{"compound": "monoclinic Sn₃S₄Se₂", "space_group": "Cm, No. 8", "system": "freestanding sheet, 1 layer", "method": "PET-OMat-S+D3(BJ) (machine-learned potential)", "energy of cleavage [J/m²]": 0.33}
{"compound": "1T-SnSSe", "system": "freestanding sheet, 3 layers", "method": "r²SCAN+D3(BJ)", "energy of cleavage [J/m²]": 0.31}
{"compound": "BiSbSe3", "space_group": "R3m", "system": "sheet, 1 layer", "method": "PBEsol+D3(BJ)", "energy of cleavage [J/m²]": 0.71}
{"compound": "monoclinic silver tetrachloroaluminate (AgAlCl₄)", "space_group": "C2/m, No. 12", "system": "freestanding sheet, 1 layer", "method": "PBE+D3(BJ)", "energy of cleavage [J/m²]": 0.21}
{"compound": "monoclinic Li₃AlGa₂S₆", "space_group": "C2, No. 5", "system": "freestanding sheet, 3 layers", "method": "PBE+D3", "remark": "doubtful: it includes the strain energy of another functional's geometry", "energy of cleavage [J/m²]": 0.33}
{"compound": "2H-TaS2", "space_group": "P63/mmc", "system": "sheet, 1 layer", "method": "PBE+D3(BJ)", "energy of cleavage [J/m²]": 0.53}
{"compound": "Sb2S2BrI", "space_group": "Pmn21", "system": "sheet, 2 layers", "method": "PBE+D3(BJ)", "energy of cleavage [J/m²]": 0.49}
{"compound": "rhombohedral molybdenum disulphide", "system": "freestanding sheet, 3 layers", "method": "PBE+D3(BJ)", "energy of cleavage [J/m²]": 0.55}
{"compound": "TiSn4S10", "space_group": "C2/m", "system": "sheet, 2 layers", "method": "LDA", "energy of cleavage [J/m²]": 0.26}
{"compound": "orthorhombic HfZrO₃Te", "space_group": "Pmm2, No. 25", "system": "freestanding sheet, 2 layers", "method": "PBE+D3(BJ)", "energy of cleavage [J/m²]": 0.39}
{"compound": "rhombohedral In₂TeSe", "space_group": "R3m, No. 160", "system": "freestanding sheet, 2 layers", "method": "PBE+D3(BJ)", "energy of cleavage [J/m²]": 0.33}
{"compound": "hexagonal Ga₂SeS", "space_group": "P6₃mc, No. 186", "system": "freestanding sheet, 4 layers", "method": "r²SCAN+D3(BJ)", "energy of cleavage [J/m²]": 0.28}
{"compound": "tetragonal CuSnO₂", "space_group": "P4mm, No. 99", "system": "freestanding sheet, 2 layers", "method": "PBE+D3(BJ)", "remark": "doubtful", "energy of cleavage [J/m²]": 0.43}
{"compound": "SnBiSbTe4", "space_group": "R3m", "system": "sheet, 1 layer", "method": "vdW-DF-cx", "energy of cleavage [J/m²]": 0.40}
{"compound": "monoclinic BiSbSeTe₂", "space_group": "P2₁/m, No. 11", "system": "freestanding sheet, 2 layers", "method": "MACE-MPA-0+D3(BJ) (machine-learned potential)", "energy of cleavage [J/m²]": 0.43}
{"compound": "rhombohedral PtNiSe₂", "space_group": "R3m, No. 160", "system": "freestanding sheet, 4 layers", "method": "PBE+D3(BJ)", "energy of cleavage [J/m²]": 0.88}